First-principles data

crystal & symmetry & method & result \\
\hline
CoIn$_6$Bi$_2$ & P-62m & r²SCAN+rVV10 & total DOS at the Fermi energy calculated with SOC 0.54 per eV per atom \\
Y$_4$Ir$_2$Ga & R-3m & r2SCAN & total DOS at the Fermi energy calculated with SOC 0.53 per eV per atom \\
BaPtBiSb & Cmcm & r²SCAN+rVV10 & total DOS at the Fermi energy calculated with SOC 0.31 per eV per atom \\
Na2CeHfSe4 & P2/m & r²SCAN+rVV10 & total DOS at the Fermi energy calculated with SOC 0.43 per eV per atom \\
Fr$_2$LaF$_6$ & P-62m & r2SCAN & total DOS at the Fermi energy calculated with SOC 1.03 per eV per atom \\
Ru$_2$HfGa & Fm-3m & r2SCAN & total DOS at the Fermi energy calculated with SOC 0.90 per eV per atom \\
SrPtSi & P2$_1$3 & r2SCAN & total DOS at the Fermi energy calculated with SOC 0.17 per eV per atom \\
BaZnIn$_2$Sn & I4mm & r2SCAN & total DOS at the Fermi energy calculated with SOC 0.21 per eV per atom \\
Rb$_4$HgBr$_7$ & C2/m & r²SCAN+rVV10 & total DOS at the Fermi energy calculated with SOC 0.05 per eV per atom \\
Ta2VSe6 & C2/m & r²SCAN+rVV10 & total DOS at the Fermi energy calculated with SOC 0.20 per eV per atom \\
Ba$_2$GaSbAs & P2$_1$/m & r²SCAN+rVV10 & total DOS at the Fermi energy calculated with SOC 0.42 per eV per atom \\
La$_2$Y$_2$CSb$_2$ & I4/mmm & r²SCAN+rVV10 & total DOS at the Fermi energy calculated with SOC 0.82 per eV per atom \\
SrAu$_3$Sb & Cmcm & r²SCAN+rVV10 & total DOS at the Fermi energy calculated with SOC 0.35 per eV per atom \\
ScNiIrSi$_2$ & I-4m2 & r2SCAN & total DOS at the Fermi energy calculated with SOC 0.46 per eV per atom; atomization energy per atom with SOC 5.75 eV atom⁻¹ \\
SrIrZnGa & R3m & r2SCAN & total DOS at the Fermi energy calculated with SOC 0.44 per eV per atom \\
Y$_2$TaNbGe$_2$ & P-4m2 & r2SCAN & total DOS at the Fermi energy calculated with SOC 0.31 per eV per atom \\
ScHfIrZn & F-43m & r2SCAN & total DOS at the Fermi energy calculated with SOC 0.39 per eV per atom; atomization energy per atom with SOC 5.18 eV atom⁻¹ \\
Ti$_5$TaRu$_4$ & P4/mmm & r2SCAN & total DOS at the Fermi energy calculated with SOC 0.48 per eV per atom; atomization energy per atom with SOC 6.18 eV atom⁻¹ \\
La$_2$Ni$_3$RhSb$_4$ & P-4m2 & r2SCAN & total DOS at the Fermi energy calculated with SOC 0.50 per eV per atom \\
Ni$_2$BiS & I-42d & r2SCAN & total DOS at the Fermi energy calculated with SOC 0.32 per eV per atom \\
CsMnUS4 & P21/m & r²SCAN+rVV10 & total DOS at the Fermi energy calculated with SOC 0.43 per eV per atom \\
Ga$_2$GeSb & I-42d & r²SCAN+rVV10 & total DOS at the Fermi energy calculated with SOC 0.45 per eV per atom \\
Ta2CrRu5B2 & P4/mbm & r2SCAN & total DOS at the Fermi energy calculated with SOC 0.35 per eV per atom; atomization energy per atom with SOC 6.61 eV atom⁻¹ \\
Ni$_6$RuPt$_5$ & Immm & r2SCAN & total DOS at the Fermi energy calculated with SOC 1.13 per eV per atom; atomization energy per atom with SOC 5.00 eV atom⁻¹ \\
Mn$_3$Pd$_2$Au$_6$ & C2/m & r2SCAN & total DOS at the Fermi energy calculated with SOC 0.29 per eV per atom \\
UCo & I2$_1$3 & r2SCAN & total DOS at the Fermi energy calculated with SOC 1.24 per eV per atom \\
Sc$_4$IrAu$_2$Zn & R-3m & r2SCAN & total DOS at the Fermi energy calculated with SOC 0.63 per eV per atom \\
monoclinic niobium ditelluride & - & r²SCAN+rVV10 & total DOS at the Fermi energy calculated with SOC 0.36 per eV per atom \\
Hf$_2$ZnGa$_3$ & Cmmm & r2SCAN & total DOS at the Fermi energy calculated with SOC 0.36 per eV per atom \\
CoRh$_6$Pt$_5$ & Immm & r2SCAN & total DOS at the Fermi energy calculated with SOC 1.16 per eV per atom; atomization energy per atom with SOC 5.20 eV atom⁻¹ \\
Sr4BiAsN & Cmcm & r²SCAN+rVV10 & total DOS at the Fermi energy calculated with SOC 0.55 per eV per atom \\
CaCuAu$_4$ & C2/m & r2SCAN & total DOS at the Fermi energy calculated with SOC 0.26 per eV per atom \\